DFT results

crystal	symmetry	system	method	remark	surface energy [J/m2]
AuGa2	Fm-3m	(111) surface	r2SCAN	-	0.75
orthorhombic Sn$_4$Te$_3$S	Pmn2$_1$	(010) surface plane	r2SCAN	-	0.15
hexagonal Ba$_3$MgSb$_2$O$_9$	P6$_3$/mmc	(10-10) surface plane, a half-occupied layer of Ba$_2$Mg$_2$ termination above O	r2SCAN	-	1.07
monoclinic yttrium tin fluoride (YSnF$_7$)	P2$_1$	(100) surface plane, F termination above F and F	r2SCAN	-	0.69
TaMo7	Immm	(110) surface	r2SCAN	-	3.17
monoclinic ruthenium germanide (RuGe$_2$)	C2/m	(20-1) surface plane	r2SCAN	-	1.10
BaCa2Mg2Sn2	R-3m	(10-11) surface, 13.0 Å film	MACE-MPA-0 (machine-learned potential)	-	0.61
Zr3AlN	Cmcm	(010) surface, ending in half a plane of Al over 2 Zr	r2SCAN	-	2.13
triclinic InRe$_4$C$_{14}$O$_{14}$I$_3$	P-1	(001) surface plane	r²SCAN+rVV10	perhaps lowered by a distortion	0.06
cubic holmium copper antimonide (Ho$_3$Cu$_3$Sb$_4$)	I-43d	(211) surface plane	r2SCAN	may be polar	1.09
MgLa2Cu2	P4/mbm	(101) surface, 3.5 Å film	r2SCAN	-	1.08
tetragonal copper magnesium gallium selenide (CuMg$_2$GaSe$_4$)	I-42m	(211) surface plane	r2SCAN	-	0.58